Ni₂HfSb (nickel hafnium antimonide) [P6₃/mmc]
functional: r2SCAN
states at Fermi level with spin-orbit coupling: 0.66 per eV per atom

Sc-Ta-Ru compound ScTa₂Ru [Immm]
functional: r2SCAN
states at Fermi level with spin-orbit coupling: 0.70 per eV per atom
cohesive energy with spin-orbit coupling: 6.56 eV/atom

Ca-Rh-Ir-Sn compound Ca₂RhIr₃Sn₄ [P4̄m2]
functional: r2SCAN
states at Fermi level with spin-orbit coupling: 0.44 per eV per atom

Sr-Ag-Bi compound SrAgBi [P6₃/mmc]
functional: r2SCAN+rVV10
states at Fermi level with spin-orbit coupling: 0.02 per eV per atom

Ti-Ta-Rh compound Ti₂Ta₂Rh [I4/mmm]
functional: r2SCAN
states at Fermi level with spin-orbit coupling: 1.01 per eV per atom
cohesive energy with spin-orbit coupling: 6.27 eV/atom

Y-Au-In compound Y₂Au₂In₃ [C2/m]
functional: r2SCAN
states at Fermi level with spin-orbit coupling: 0.40 per eV per atom

Nb-Pt compound NbPt [P4/mmm]
functional: r2SCAN
states at Fermi level with spin-orbit coupling: 0.55 per eV per atom
cohesive energy with spin-orbit coupling: 6.45 eV/atom

Ta2PtSe2S4 [C2/m]
functional: r2SCAN+rVV10
states at Fermi level with spin-orbit coupling: 0.13 per eV per atom

NbW₂Se₂S₄ [R3m]
functional: r2SCAN+rVV10
states at Fermi level with spin-orbit coupling: 0.34 per eV per atom

Ta-V-Mo compound TaV₂Mo₂ [R3̄m]
functional: r2SCAN
states at Fermi level with spin-orbit coupling: 0.79 per eV per atom

Ba-Au-Zn compound BaAu₈Zn₄ [I4/mmm]
functional: r2SCAN
states at Fermi level with spin-orbit coupling: 0.30 per eV per atom

Co₂SnP (cobalt tin phosphide) [Pmmn]
functional: r2SCAN
states at Fermi level with spin-orbit coupling: 0.42 per eV per atom

La₇Rh₂Te₂ (lanthanum rhodium telluride) [Cm]
functional: r2SCAN
states at Fermi level with spin-orbit coupling: 0.67 per eV per atom

VTe₂ (vanadium telluride) [C2/m]
functional: r2SCAN+rVV10
states at Fermi level with spin-orbit coupling: 0.48 per eV per atom

Ca2Ni4RhSb3 [P-4m2]
functional: r2SCAN
states at Fermi level with spin-orbit coupling: 0.79 per eV per atom

Ce₂AmN₃ (cerium americium nitride) [Immm]
functional: r2SCAN
states at Fermi level with spin-orbit coupling: 1.28 per eV per atom

Rb2U2HfTe6 [C2/m]
functional: r2SCAN+rVV10
states at Fermi level with spin-orbit coupling: 0.13 per eV per atom

MnIrS₃ (manganese iridium sulfide) [R3̄]
functional: r2SCAN
states at Fermi level with spin-orbit coupling: 0.31 per eV per atom
cohesive energy with spin-orbit coupling: 4.34 eV/atom

Li-Ir-Sn compound LiIrSn₄ [I4/mcm]
functional: r2SCAN
states at Fermi level with spin-orbit coupling: 0.19 per eV per atom

AgSb4Te7 [P-3m1]
functional: r2SCAN+rVV10
states at Fermi level with spin-orbit coupling: 0.37 per eV per atom

Au-Al-Bi compound Au₅AlBi [P4/mmm]
functional: r2SCAN
states at Fermi level with spin-orbit coupling: 0.35 per eV per atom

MoPt9Sn2 [P4/mmm]
functional: r2SCAN
states at Fermi level with spin-orbit coupling: 0.48 per eV per atom

NiPtO₄ (nickel platinum oxide) [Cmmm]
functional: r2SCAN+U
states at Fermi level with spin-orbit coupling: 0.14 per eV per atom

Au-Zn-Ga compound Au₅Zn₅Ga₂ [P1̄]
functional: r2SCAN
states at Fermi level with spin-orbit coupling: 0.28 per eV per atom